Calculated properties

1. tetragonal Lu3Sb2Te3 [I4/mmm]: r2SCAN+rVV10 calculated VBM–CBM gap 0.00 eV
2. cubic Ba2Tl2Te3 [I213]: DFT-HSE06 calculated minimum direct band gap 2.09 eV